Computed values

| compound | space group | functional | remark | result |
|---|---|---|---|---|
| ordered Al0.8In0.2N | #166 | r2SCAN | - | unit cell volume (hexagonal axes) 273.1 Å³; number of atoms in the cell 30 |
| PdNi2Ga | P4/mmm | HISS | doubtful: the cell isn't fully relaxed | unit cell volume (Z = 1) 53.04 Å³ |
| V2RhPd | #123 | HISS | - | unit cell volume 53.53 Å³; number of atoms in the cell 4 |
| Ti3Sn | #221 | HSE06 | - | unit cell volume 71.26 Å³; number of atoms in the cell 4; volume per atom 17.81 Å³ |